First-principles data

orthorhombic dineodymium trisulfide
functional: DFT (r2SCAN)
one-dimensional rms displacement of Nd atoms at 298 K: 0.081 Å
one-dimensional rms displacement of S atoms at 298 K: 0.086 Å